Calculated properties

With r2SCAN meta-GGA, we obtain for Ca2LaGa4 (space group Immm) an absorption cross section per unit volume of a small sphere in water from 400 to 700 nm of 18 μm²/μm³ and an absorption cross section per unit volume of a small sphere in water from 700 to 1350 nm of 6.6 μm²/μm³. Calculations on MnRh3Zn4 (space group P4/mmm) with r2SCAN meta-GGA yield an absorption cross section per unit volume of a small sphere in water from 400 to 700 nm of 17 μm²/μm³ and an absorption cross section per unit volume of a small sphere in water from 700 to 1350 nm of 6.0 μm²/μm³.